First-principles data

## MoC2 in P6222, #180
DFT (PBE) results
volume of the unit cell (9 atoms): 78.99 Å³

## BaThN2 in R-3m, #166
DFT (r2SCAN) results
volume of the unit cell (hexagonal axes): 238.9 Å³
number of formula units Z: 3

## Mn2TiTcO6 in R3, #146
DFT (r2SCAN) results
volume of the unit cell (hexagonal axes, Z = 3): 326.7 Å³
volume per atom: 10.89 Å³

## KAgAlGaS4 in I-4, #82
DFT (PBEsol) results
volume of the unit cell (16 atoms): 369.9 Å³

## α-manganese arsenide in P63/mmc, #194
revTPSS results
volume of the unit cell (4 atoms): 61.60 Å³

## Ba2La2CoTe2O12 in R-3, #148
r2SCAN+U results
volume of the unit cell (hexagonal axes): 786.0 Å³
number of atoms in the cell: 57

## Cs2Au2Si in Fd-3m, #227
DFT (PBE) results
volume of the unit cell: 1422 Å³
number of formula units Z: 8

## tristrontium aluminate (Sr3Al2O6) in I4/mmm, #139
DFT (r2SCAN) results
volume of the unit cell (22 atoms): 283.4 Å³